Sn$_{2}$ZrSe$_{6}$ (R$\bar{3}$, rhombohedral) by vdW-DF2 -> lowest zone-center optical phonon frequency (negative if imaginary) -39.78 1/cm
SiAsS (P$\bar{1}$, triclinic), +2.4% [100] uniaxial strain, lateral dimensions fixed by r2SCAN+D3(BJ) -> lowest zone-center optical phonon frequency (negative if imaginary) 113.1 1/cm